DFT results

orthorhombic InSbS3 (001) covered by hexagonal Ru (0001) / r2SCAN+rVV10 with HSE06 band edges (remark: this method failed a lab check: a barrier's change between two metals on one substrate) / n-SBH: 0.208 eV / p-SBH: 1.94 eV
CoAl (110)–baddeleyite-structured ZrO2 (−111) interface / r2SCAN+rVV10 with HSE06 band edges / n-SBH: 1.46 eV
Li (110)–Hf-ended SrHfO3 (101) interface / r2SCAN+rVV10 with HSE06 band edges / n-SBH: 1.02 eV
Cmcm BaPd(010) on P42/nmc ZrO2(001) / r2SCAN+rVV10 with HSE06 band edges (remark: this method failed a lab check: a barrier's change between two metals on one substrate) / n-SBH: 0.67 eV / p-SBH: 5.02 eV
zinc-blende ZnTe (110) covered by hexagonal Pd2Si (11-21) / r2SCAN+rVV10 with HSE06 band edges (remark: this method failed a lab check: a barrier's change between two metals on one substrate) / n-SBH: 1.23 eV / p-SBH: 0.80 eV
cubic ZnSe (110) covered by orthorhombic PtSi (101) / r2SCAN+rVV10 with HSE06 band edges (remark: this method failed a lab check: a barrier's change between two metals on one substrate) / n-SBH: 1.23 eV / p-SBH: 1.11 eV
Os on InAlP2(110) / r2SCAN with HSE06 band edges (remark: this method failed a lab check: a barrier's change between two contacts on one III–V crystal; this method failed a lab check: a barrier's change between two nitrides or other such compounds on Si or Ge) / n-SBH: 0.806 eV / p-SBH: 1.43 eV
single-layer SnS2/Mo (110) / r2SCAN+rVV10 with HSE06 band edges (remark: the sheet didn't stay whole; this method failed a lab check: a barrier's change between two contacts, against spectra) / n-SBH: 0.934 eV / p-SBH: 1.53 eV